1. Zr3C2 in R3m: PET-OMAD-S (machine-learned potential) volume of the unit cell (hexagonal axes) 231.6 Å³, number of atoms in the cell 15